Calculated properties

## CaMgCu2As2 [P-3m1]
HSE06, on r²SCAN's cells results
pressure derivative of the HSE06 energy gap: 1.7 meV per GPa
HSE06 band gap volume deformation potential: -0.12 eV